crystal	symmetry	system	method	formation energy (charge +1, Fermi level at VBM) [eV]	formation energy (charge 0, Fermi level at VBM) [eV]
rutile GeO₂	P4₂/mnm	substitutional Si impurity at the Ge site (SiGe), optimal growth conditions for forming the defect	r²SCAN with HSE06 band edges	0.40	0.61